When magnesium on the indium site in CuPt-ordered InAs0.5P0.5 (site 3a at 0 0 0.5) is calculated with DD-RSH-CAM, the (-1/0) CTL above the VBM is 0.02 eV and the (-1/0) CTL below the CBM is 0.84 eV.
We ran DD-RSH-CAM on fluorine on the selenium site in WSeS (P-3m1, #164) and found that its (0/+1) CTL above the VBM is 0.49 eV and its (0/+1) CTL below the CBM is 0.92 eV.